Computed values

Compound	Space group	Method	Result
Fe2Pd6Cu	#69	EAM (force field)	unit-cell volume 497.5 Å³; number of atoms in the cell 36
MnCoGe	#194	DFT-LDA	volume of the unit cell (6 atoms) 68.32 Å³
Zr2VAuN	#123	AM05	unit cell volume 77.12 Å³; number of atoms in the cell 5
L12 Fe3Al	#221	r2SCAN meta-GGA	cell volume V 48.36 Å³; number of atoms in the cell 4; volume per atom 12.09 Å³
Ta2VCu	#131	BEEF-vdW	cell volume V (Z = 2) 127.3 Å³
CrTiAs2	#164	HSE06 hybrid DFT	unit-cell volume (4 atoms) 68.45 Å³
SnZn3Hf4O12	#204	MACE-MPA-0 (machine-learned potential)	conventional cell volume (40 atoms) 486.8 Å³
Ga2PAs	P3m1	PBEsol+D3	unit cell volume (4 atoms) 85.76 Å³
HfVSi4	#38	r2SCAN meta-GGA	unit cell volume (12 atoms) 174.5 Å³; volume per atom 14.55 Å³
fcc Cu	-	GGA-PBEsol	conventional cell volume 45.76 Å³; number of atoms in the cell 4; volume per atom 11.44 Å³
PrPt2	Fd-3m	DFT-LDA	unit cell volume 451.9 Å³; number of atoms in the cell 24
Cs2HgTe2	#55	GGA-PBEsol	unit cell volume 467.5 Å³; number of formula units Z 2
K2AgAs3Se6	P21/c	r2SCAN+rVV10	cell volume (48 atoms) 1336 Å³; volume per atom 27.84 Å³
GaAs	#129	rev-vdW-DF2	cell volume V 85.36 Å³; number of atoms in the cell 4
Zr4Co2NiZn	#166	GGA-PBEsol	conventional cell volume (hexagonal axes, 24 atoms) 387.3 Å³; volume per atom 16.14 Å³
V2BeP	#11	r2SCAN meta-GGA	volume of the unit cell (Z = 2) 89.92 Å³